First-principles data

When hexagonal V3SiC2 in P63/mmc is calculated with DFT (r2SCAN), the states at the Fermi level per eV per atom of its element (V 3d) is 1.07, the states at the Fermi level per eV per atom of its element (Si 3p) is 0.24 and the states at the Fermi level per eV per atom of its element (C 2p) is 0.13.
When Al3GaS6 in P1 is calculated with PET-OMat-S+D3(BJ) (machine-learned potential), the formation energy is -1.05 eV/atom.
When triclinic promethium silver oxide Pm3AgO6 in P-1 is calculated with DFT (r2SCAN), the electron mass (at 7° from b) is 0.83 m_e, the electron mass (at 20° from a) is 2.7 m_e and the electron mass (at 9° from [101]) is 5.4 m_e.
We ran DFT (r2SCAN) on a self-trapped electron in SrMg2S3 in P-3m1 (remark: no self-trapped carrier was found) and found that its trapping energy is 0.00 eV.
When a (001)-oriented surface of orthorhombic palladium copper germanide Pd8CuGe2 in Immm (5.7-Å-thick slab) is calculated with hybrid DFT (HSE06) (remark: doubtful: it includes the strain energy of another functional's geometry), the surface energy is 1.42 J/m2.
We ran r2SCAN+rVV10 on a film of bcc tantalum (110) on γ-Bi2MoO6 (100) (remark: this method failed a lab check: work of separation) and found that its work of separation is 3.49 J/m².
When trigonal potassium hexacyanoplatinate(IV) in P-31m is calculated with DFT (r2SCAN), the mean on site force constant (K) is 35 N/m, the mean on site force constant (Pt) is 652 N/m, the mean on site force constant (C) is 781 N/m and the mean on site force constant (N) is 646 N/m.
We ran r2SCAN+rVV10 on orthorhombic barium terbium sulfide BaTb2S4 in Pnma (calculated at 300 K) and found that its median speed (heat carriers along the best direction) is 1.8 km/s and its median lifetime (heat carriers along the best direction) is 12 ps.
When InGa2BSb3P in Cm (+2% biaxial strain in the (010) plane) is calculated with CAM-B3LYP (remark: doubtful: the cell isn't fully relaxed), the volume is 26.0 Å³/atom.
When hexagonal ordered CaCuP0.5As0.5 in P-6m2 (uniaxial ε_[1-100] = +1.6%, ε_⊥ = 0) is calculated with DFT-PBEsol, the lowest optical phonon at the zone centre (negative if imaginary) is 88.92 cm⁻¹.
We ran rVV10 on a nanosheet of monoclinic rhodium gallium selenide RhGaSe3 in P21/m (1L) (remark: doubtful: differences from other cells or methods may come from unequal k-meshes, smearings or other settings) and found that its cleavage energy is 0.39 J/m2.
We ran hybrid DFT (HSE06) on rhombohedral cesium silver yttrium chloride CsAg2YCl6 in R3 and found that its theoretical least direct gap is 3.95 eV and its theoretical band gap with spin-orbit coupling is 3.83 eV.
We ran hybrid DFT (HSE06) on monoclinic BiCdO2At in P21/m and found that its theoretical least direct gap is 2.66 eV, its theoretical band gap with spin-orbit coupling is 1.56 eV and its theoretical least direct gap with spin-orbit coupling is 1.84 eV.
We ran HSE12 on tetragonal intermetallic Co6NiPt in P4/mmm (2:2 superlattice) and found that its density of states within about 0.4 eV of the Fermi level is 0.336 states/eV per atom, its spin polarisation near the Fermi level is -46.17 % and its largest spin moment on one atom is 2.135 μB.
When orthorhombic lutetium copper sulfide LuCuS2 in Pnma is calculated with DFT (r2SCAN), the energy above hull is 0.0 meV/atom, the cohesive energy is 5.09 eV/atom and the density is 6.38 g/cm³.
We ran DFT (r2SCAN) on NaLiCeS3 in P21/m and found that its field gradient Vzz (Na) is 0.22 ×10²¹ V/m², its field gradient's asymmetry (Na) is 0.88, its quadrupole coupling size (Na) is 0.550 MHz, its highest NQR line (Na) is 0.309 MHz, its field gradient Vzz (Li) is 0.063 ×10²¹ V/m² and its field gradient's asymmetry (Li) is 0.20.